First-principles data

Compound; Space group; Functional; Result
In2Ga3AlSb6; Pm; SevenNet-0 (machine-learned potential); "conventional cell volume (Z = 1) 386.6 Å³; volume per atom 32.22 Å³"
Sc6Zr2N; C2/c; r2SCAN meta-GGA; "cell volume 780.5 Å³; number of atoms in the cell 36; volume per atom 21.68 Å³"
tetragonal tantalum monohydride; P4/nmm; r2SCAN meta-GGA; "unit cell volume (Z = 2) 40.88 Å³; volume per atom 10.22 Å³"
orthorhombic silicon diselenide; -; rev-vdW-DF2; "conventional cell volume 331.9 Å³; number of formula units Z 4; volume per atom 27.66 Å³"
orthorhombic Zn₂ZrGe₂; Cmcm; r2SCAN meta-GGA; unit cell volume (20 atoms) 330.9 Å³
monoclinic bismuth(III) selenide; P2₁/m; r²SCAN+rVV10; "unit cell volume (10 atoms) 305.5 Å³; volume per atom 30.55 Å³"
CuHg2GaS4; I-42m; SevenNet-0 (machine-learned potential); "volume of the conventional unit cell (Z = 2) 364.4 Å³; volume per atom 22.77 Å³"
orthorhombic ordered Sn₀.₇₅Si₀.₂₅O₂; Cmmm; PW91; cell volume (24 atoms) 278.9 Å³